Within r2SCAN, a (01-11) slab of CaCo₂N₂ [P-3m1, no. 164] is found to have a workfunction of 2.90 eV.
Within r2SCAN, a (110) slab of NiSc [Pm-3m, no. 221] (spin-unpolarized) is found to have a workfunction of 3.58 eV.
Within r2SCAN+rVV10, a (110) slab of LiMgPdSn [F-43m, no. 216] (d_slab = 9.1 Å) is found to have a workfunction of 3.68 eV.
The (010) surface of Y5Ir2In4 [Pbam] (ending in Y over In) was studied in r2SCAN, where its workfunction equals 3.15 eV.